Computed values

Task: estimate the r²SCAN+rVV10 result for La₁₀Os₂I₁₅ [P-1].
Answer: dNN(La–Os) 2.74 Å and dNN(La–I) 3.21 Å

Task: estimate the r2SCAN meta-GGA result for MnGa₂SeS₃ [P1] (remark: without LO-TO splitting).
Answer: highest phonon wavenumber at q = 0 (without LO–TO splitting) 350 cm⁻¹

Task: estimate the HSE06+SOC result for In₀.₅Ga₀.₅As/In₀.₉₃₇₅Al₀.₀₆₂₅P (substrate: InP(001)).
Answer: conduction band offset ΔEc (positive if lower in the first layer) 0.379 eV, valence band offset ΔEv (positive if lower in the second layer) 0.452 eV, calculated bandgap of the first layer 0.652 eV and calculated bandgap of the second layer 1.483 eV

Task: estimate the MACE-MPA-0 (machine-learned potential) result for La₂Rh₄CoBi₃ [P-4m2] (remark: without LO-TO splitting).
Answer: highest phonon wavenumber at q = 0 (without LO–TO splitting) 173 cm⁻¹

Q: What does r²SCAN+rVV10 give for Ag6TaNbS8 [P-4m2] (at 300 K)?
A: The cubic anharmonic force as a percentage of the harmonic force at classical thermal displacements is 20, the 100 × τ_4ph⁻¹/τ_total⁻¹ for heat-carrying modes is 39 and the coherences' conductivity κC as a percentage of total lattice thermal conductivity is 7.

Task: estimate the r2SCAN meta-GGA result for Zn incorporated on the B sublattice in B<sub>2</sub>F<sub>8</sub>Sr [No. 12] (site fraction 1/8).
Answer: total spin magnetic moment of the cell 1 μ_B and maximum atom-resolved spin moment 0.217 μ_B

Task: estimate the r2SCAN meta-GGA result for Y₂SnS [R3m].
Answer: C_abs/V of a small sphere in water (400–700 nm) 22 μm²/μm³ and C_abs/V of a small sphere in water (700–1350 nm) 5.8 μm²/μm³

Task: estimate the r²SCAN with HSE06 band edges result for a Hᵢ center in NaBa₄Sb₃O₁₂ [Im-3m].
Answer: number of unpaired electrons per defect of charge +1 0.00, number of unpaired electrons per defect of charge 0 1 and number of unpaired electrons per defect of charge -1 0.00

Q: What does HSE06+SOC give for Zr₂RuPdSb₂ [I-42d]?
A: The thermoelectric power of the undoped crystal at 600 K with density-of-states scattering is -114 μV/K and the thermoelectric power of the undoped crystal at 900 K with density-of-states scattering is -241 μV/K.

Q: What does r2SCAN meta-GGA give for SrCu₂CdF₈ [I-4]?
A: The me* is 15.00 m_e.

Q: What does r²SCAN with HSE06 band edges give for a Cd_Cu center in stannite Cu₂CdSnSe₄ (Δμ at the growth limit of lowest defect ΔHf) (remark: further charges may be stable)?
A: The formation energy with the Fermi level at midgap is 0.12 eV.

Q: What does HSE06+SOC give for n-type conduction in Al₂SnO₄ [Ama2]?
A: The thermoelectric power at 600 K and a carrier density of 1e+18 cm⁻³ is -658 μV/K, the thermoelectric power at 600 K and a carrier density of 1e+19 cm⁻³ is -460 μV/K, the thermoelectric power at 600 K and a carrier density of 1e+20 cm⁻³ is -271 μV/K and the thermoelectric power at 600 K and a carrier density of 1e+21 cm⁻³ is -102 μV/K.

Task: estimate the r²SCAN+rVV10 with HSE06 band edges result for orthorhombic Sc₂Te₃ (001) on a tetragonal AgInSe₂ (110) substrate.
Answer: valence band offset ΔEv (positive if lower in the substrate) 0.93 eV and conduction band offset ΔEc (positive if lower in the substrate) 0.38 eV

Q: What does r2SCAN meta-GGA give for monoclinic Sr₂CaWO₆?
A: The G is 65.1 GPa, the Young's modulus is 167 GPa, the ν is 0.28, the density ρ is 5.93 g/cm^3, the modulus of hydrostatic compression is 127 GPa and the AU is 0.19.

Task: estimate the G0W0+BSE result for Zr2TiHfO8 [C222].
Answer: binding energy E_bind of the lowest momentum-direct exciton 0.627 eV, energy of the lowest optically active exciton 4.278 eV and index of refraction at 589 nm (excitons included) 2.180

Q: What does HSE06 hybrid DFT give for a Zn_Te center in ZnBeTe₂ [Pmn2₁] (Wyckoff site 2a, x = 0, y = 0.1, z = 0.38)?
A: The (2-/1-) CTL above the VBM is 2.01 eV and the (2-/1-) CTL below the CBM is 0.56 eV.

Q: What does TM give for Mg5LaAg4 [P4/mmm]?
A: The density of states within about 0.4 eV of the Fermi energy is 0.458 states/eV per atom.

Task: estimate the r2SCAN meta-GGA result for La₃MgIn₂ [P4/mmm].
Answer: optical reflectivity R at 450 nm 58 %, optical reflectivity R at 550 nm 61 %, optical reflectivity R at 633 nm 54 % and optical reflectivity R at 650 nm 54 %

Task: estimate the r2SCAN meta-GGA result for TiNbCo2 [P4/mmm] (remark: metallic, and in good metals electrons carry most of the heat).
Answer: bulk modulus divided by modulus of rigidity 2.25, longitudinal sound velocity 6.09 km/s, transverse sound velocity 3.22 km/s, average acoustic velocity 3.59 km/s, Debye temperature (ΘD) 444 K and minimum phonon thermal conductivity 1.2 W m-1 K-1

Task: estimate the r2SCAN meta-GGA result for Sr₂Mg₁₅In₂ [R-3m].
Answer: optical reflectivity R at 450 nm 81 %, optical reflectivity R at 550 nm 81 %, optical reflectivity R at 633 nm 80 % and optical reflectivity R at 650 nm 80 %

Q: What does HSE06 hybrid DFT give for TlSc₃(BO₃)₄ [R32]?
A: The calculated electronic band gap is 2.82 eV.

Q: What does TASK give for TaRuCoZn [F-43m]?
A: The density of states within about 0.2 eV of the Fermi energy is 0.125 states/eV per atom.

Q: What does r²SCAN with the coupling to phonons give for Ti₃TcZn [I4mm] (spin-orbit: if heavy)?
A: The electronic heat capacity coefficient calculated with r2SCAN, after any correction for spin-orbit interaction is 16.47 mJ/(mol K²).

Task: estimate the r²SCAN-L result for Mg₄NiPdAl₂ [P-6m2] (1/1 superlattice).
Answer: density of states within about 0.4 eV of the Fermi energy 0.345 states/eV per atom

Q: What does WC give for AuSb₃O₆ [P2/m] (remark: without LO-TO splitting)?
A: The highest phonon wavenumber at q = 0 (without LO–TO splitting) is 573 cm⁻¹.

Task: estimate the r2SCAN meta-GGA result for BaSr₂Mg₂ [P4/mbm].
Answer: average volume of barium atoms by Bader partitioning 47.0 Å^3, average volume of strontium atoms by Bader partitioning 29.7 Å^3 and average volume of magnesium atoms by Bader partitioning 58.0 Å^3

Q: What does r2SCAN meta-GGA give for O 1s core-level photoemission in fersmite (CaNb₂O₆) (reference: IrO2, in space group 136)?
A: The core-level binding energy referenced to the VBM is 527.59 eV, the core-level shift (CLS) is -2.41 eV, the initial-state CLS is -3.78 eV and the relaxation contribution to the binding energy shift is 1.37 eV.

Q: What does a dielectric-dependent hybrid+SOC give for β-Al₀.₇₅Ga₁.₂₅O₃/β-AlGaO₃ (substrate: β-Al₀.₅Ga₁.₅O₃(001)) (remark: this method failed a lab check: barrier for holes)?
A: The valence band offset ΔEv (positive if lower in the second layer) is 0.050 eV.

Q: What does r2SCAN meta-GGA give for Ba₂Cu₃O₄F₂ [I4/mmm] (300 K)?
A: The median phonon mean free path for heat conduction is 2.5 nm, the median group speed of heat-conducting phonon modes is 2.5 km/s and the median τ of heat-carrying phonons is 1.2 ps.

Q: What does r²SCAN+rVV10 with HSE06 band edges give for vanadium incorporated on the Ag sublattice in BaAgTeF [P4/nmm] (Δμ at the growth limit of lowest defect ΔHf)?
A: The formation energy with the Fermi level at midgap is 1.43 eV.

Task: estimate the SG4 result for AgZn₂GaTe₄ [I-42m].
Answer: frequency of the lowest Γ-point optical mode (negative values denote imaginary frequencies) 37.78 cm⁻¹

Q: What does r²SCAN+rVV10 give for Ba₂ZnBiAs [Cmc2₁]?
A: The interband imaginary permittivity ε″ at 0.5 eV is 1.9, the interband imaginary permittivity ε″ at 0.75 eV is 2.9, the interband imaginary permittivity ε″ at 1 eV is 3.4, the interband imaginary permittivity ε″ at 1.25 eV is 3.9, the interband imaginary permittivity ε″ at 1.5 eV is 4.8 and the interband imaginary permittivity ε″ at 2 eV is 10.